compound  space group  method  remark  result
rhombohedral CeB3C3  R3m  CHGNet 0.3.0 (machine-learned potential)  doubtful: it relaxed to a cell whose proportions differ from the given one's by over 8%  volume of the conventional unit cell (hexagonal axes, 21 atoms) 198.7 Å³; volume per atom 9.464 Å³
hexagonal La23AuAl72  P-6m2  r²SCAN  -  volume of the conventional unit cell 2133 Å³; number of formula units Z 1
tetragonal KNa2RhH4  I4/m  r²SCAN  -  volume of the conventional unit cell 218.6 Å³; number of atoms in the cell 16; volume per atom 13.66 Å³
orthorhombic LuCu4Ga  Cmmm  PET-OMAD-S (machine-learned potential)  -  volume of the conventional unit cell 173.0 Å³; number of atoms in the cell 12
orthorhombic Zr3CuAu5Al3  Imm2  r2SCAN+rVV10  -  volume of the conventional unit cell 415.1 Å³; number of formula units Z 2
K2MoBr4F2  Fmmm  r2SCAN+U+rVV10  -  volume of the conventional unit cell (36 atoms) 949.7 Å³
orthorhombic chromium monoantimonide  Cmcm  GGA-PBEsol  -  volume of the conventional unit cell 154.5 Å³; number of formula units Z 4
BeGeAs2  I-42d  HSE  -  volume of the conventional unit cell 315.5 Å³; number of atoms in the cell 16